DFT results

r²SCAN gives AgIrLa2Zn4 [Amm2] (remark: elastically unstable) an elastic constant C11 of 89.4 GPa, an elastic constant C12 of 82.4 GPa, an elastic constant C13 of 42.4 GPa, an elastic constant C22 of 130 GPa, an elastic constant C23 of 62.8 GPa and an elastic constant C33 of 134 GPa.
r²SCAN+U predicts that CoF2 (cobalt fluoride) [Pbcn] has an elastic constant C11 of 112 GPa, an elastic constant C12 of 93.6 GPa, an elastic constant C13 of 86.0 GPa, an elastic constant C22 of 159 GPa, an elastic constant C23 of 90.9 GPa and an elastic constant C33 of 175 GPa.
r²SCAN gives La2InSi2 [Pbam] an elastic constant C44 of 64.0 GPa, an elastic constant C55 of 50.0 GPa and an elastic constant C66 of 35.9 GPa.
r²SCAN predicts that CsCa(N3)3·H2O [P-1] has an elastic constant C45 of -1.1 GPa, an elastic constant C46 of -1.3 GPa and an elastic constant C56 of 1.5 GPa.
r²SCAN predicts that AlAu2Pd [Fmmm] has an elastic constant C44 of 16.7 GPa, an elastic constant C55 of 33.1 GPa and an elastic constant C66 of 60.6 GPa.
r²SCAN predicts that AgGeSiP3 [Cm] has an elastic constant C46 of -13.9 GPa.
r²SCAN+rVV10 predicts that yellow thallium(I) iodide has an elastic constant C11 of 28.8 GPa, an elastic constant C12 of 8.0 GPa, an elastic constant C13 of 21.1 GPa, an elastic constant C22 of 37.5 GPa, an elastic constant C23 of 9.5 GPa and an elastic constant C33 of 26.6 GPa.
r²SCAN predicts that AlNbO4 (aluminum niobate) [P2/c] has an elastic constant C44 of 85.8 GPa, an elastic constant C55 of 125 GPa, an elastic constant C66 of 69.2 GPa, an elastic constant C15 of -11.6 GPa, an elastic constant C25 of -57.6 GPa and an elastic constant C35 of -39.4 GPa.
r²SCAN predicts that GaO6Sc3 [Cmc21] has an elastic constant C11 of 347 GPa, an elastic constant C12 of 79.5 GPa, an elastic constant C13 of 98.0 GPa, an elastic constant C22 of 292 GPa, an elastic constant C23 of 91.4 GPa and an elastic constant C33 of 400 GPa.
r²SCAN gives Ti2GaAl5 [Pbam] an elastic constant C11 of 218 GPa, an elastic constant C12 of 57.3 GPa, an elastic constant C13 of 73.1 GPa, an elastic constant C22 of 213 GPa, an elastic constant C23 of 74.8 GPa and an elastic constant C33 of 201 GPa.
r²SCAN+U gives CrMn2O24P6V3 [P1] an elastic constant C45 of -4.9 GPa, an elastic constant C46 of 0.8 GPa and an elastic constant C56 of 2.5 GPa.
r²SCAN+rVV10 gives As2GeTe4 [Pnma] an elastic constant C11 of 45.1 GPa, an elastic constant C12 of 24.0 GPa, an elastic constant C13 of 12.0 GPa, an elastic constant C22 of 86.0 GPa, an elastic constant C23 of 7.6 GPa and an elastic constant C33 of 37.1 GPa.
r²SCAN gives Y8ZnAl2 [C2/m] an elastic constant C11 of 59.3 GPa, an elastic constant C12 of 38.3 GPa, an elastic constant C13 of 31.1 GPa, an elastic constant C22 of 92.4 GPa, an elastic constant C23 of 36.3 GPa and an elastic constant C33 of 76.2 GPa.
r²SCAN+rVV10 predicts that HfSe3Sn [P21/m] has an elastic constant C46 of 1.8 GPa.
r²SCAN+U predicts that NiO8Sr4Ta [Cmmm] has an elastic constant C11 of 227 GPa, an elastic constant C12 of 75.1 GPa, an elastic constant C13 of 81.9 GPa, an elastic constant C22 of 251 GPa, an elastic constant C23 of 68.5 GPa and an elastic constant C33 of 227 GPa.
r²SCAN gives BaP4Pd8 [I4/m] an elastic constant C16 of 0.8 GPa.